First-principles data

| Compound | Space group | Functional | Remark | Result |
|---|---|---|---|---|
| CsCl-type PdAl | - | MS1 | - | cell volume V 28.26 Å³; number of atoms in the cell 2; volume per atom 14.13 Å³ |
| NaCl-type silver monochloride | - | DFT-PBEsol | - | cell volume V 161.7 Å³; number of formula units Z 4 |
| CaLaCr2O6 | Pmn2_1, No. 31 | r2SCAN+U | - | cell volume V (20 atoms) 223.0 Å³ |
| Bi2Se2ICl | Cm, No. 8 | rVV10 | - | cell volume V 802.4 Å³; number of formula units Z 4; volume per atom 33.43 Å³ |
| HfAg | P4/nmm | DFT-r2SCAN | - | cell volume V 76.88 Å³; number of atoms in the cell 4 |
| Gd3Si2H4 | Cmmm | DFT-r2SCAN | - | cell volume V (18 atoms) 260.8 Å³; volume per atom 14.49 Å³ |
| trigonal tellurium | P3_221, No. 154 | PET-MAD-S 1.6 (machine-learned potential) | doubtful: it relaxed to a cell whose proportions differ from the given one's by over 8% | cell volume V (3 atoms) 109.6 Å³; volume per atom 36.52 Å³ |
| SrNiN | Pnma, No. 62 | DFT-PBEsol | - | cell volume V 208.1 Å³; number of formula units Z 4 |
| SrIr4P3 | P4/mmm, No. 123 | PET-OMat-S (machine-learned potential) | - | cell volume V 138.6 Å³; number of formula units Z 1 |
| TiSnS4 | Imma | DFT-PBEsol | - | cell volume V (24 atoms) 509.4 Å³ |
| La2PdN2 | I4/mmm, No. 139 | DFT-r2SCAN | - | cell volume V (10 atoms) 178.7 Å³ |
| Al2NP | R-3m, No. 166 | DFT-PBEsol | - | cell volume V (hexagonal axes, Z = 3) 141.9 Å³ |
| Cd2Ge2N3Br3 | R3, No. 146 | SevenNet-0 (machine-learned potential) | - | cell volume V (hexagonal axes) 570.0 Å³; number of formula units Z 3 |
| NaHf4Tc3Au2 | P4/mmm | DFT-r2SCAN | - | cell volume V (Z = 1) 185.8 Å³ |
| SrFeN2 | P2_1/c, No. 14 | DFT-r2SCAN | - | cell volume V 230.7 Å³; number of atoms in the cell 16 |
| MoZrVTe6 | Cm, No. 8 | rVV10 | - | cell volume V 496.2 Å³; number of atoms in the cell 18 |
| Rb2GeClBr3 | Immm, No. 71 | DFT-HSE06 | - | cell volume V (Z = 2) 502.4 Å³; volume per atom 35.89 Å³ |
| Ga3TiSn2N2 | P3m1 | PET-OMat-S (machine-learned potential) | - | cell volume V (Z = 1) 167.3 Å³ |
| titanium(III) nitride (TiN) | P6_3/mmc, No. 194 | DFT-PBEsol | - | cell volume V 43.71 Å³; number of atoms in the cell 4 |
| La6InPb2 | P-62m, No. 189 | r2SCAN+SOC | - | cell volume V 309.7 Å³; number of atoms in the cell 9 |
| Pd6ZnAs | P4/mmm | DFT-r2SCAN | - | cell volume V 118.2 Å³; number of atoms in the cell 8; volume per atom 14.78 Å³ |
| TaRu4Al3 | P4/mmm | DFT-r2SCAN | - | cell volume V 111.1 Å³; number of atoms in the cell 8 |
| BST 50/50 (BaSrTi2O6) | Fm-3m, No. 225 | DFT (LDA) | - | cell volume V 475.4 Å³; number of atoms in the cell 40 |
| Cs2AuInI6 | P4/mmm, No. 123 | DFT-PBEsol | - | cell volume V 398.6 Å³; number of atoms in the cell 10 |
| Ti2MoAl | Ama2, No. 40 | DFT-r2SCAN | - | cell volume V (Z = 4) 255.8 Å³ |
| MgGeF6 | Fm-3m | DFT-PBEsol | - | cell volume V (Z = 4) 434.5 Å³; volume per atom 13.58 Å³ |
| BeCd3Se4 | P-43m, No. 215 | DFT-PBEsol | - | cell volume V (8 atoms) 198.6 Å³; volume per atom 24.83 Å³ |
| Y2Pt4ZnGa3 | P-4m2, No. 115 | SevenNet-0 (machine-learned potential) | - | cell volume V (Z = 1) 186.3 Å³ |
| CaYbCo4Ge4 | Cmmm, No. 65 | DFT-r2SCAN | - | cell volume V (20 atoms) 313.9 Å³; volume per atom 15.69 Å³ |
| Co2Pd2Fe | I4mm | DFT-PBEsol | - | cell volume V (10 atoms) 123.8 Å³; volume per atom 12.38 Å³ |
| Mg7Tl | P-6m2 | vdW-DF2 | - | cell volume V 191.1 Å³; number of formula units Z 1; volume per atom 23.89 Å³ |
| PtPdSi | Amm2 | DFT-PBEsol | - | cell volume V (18 atoms) 253.7 Å³ |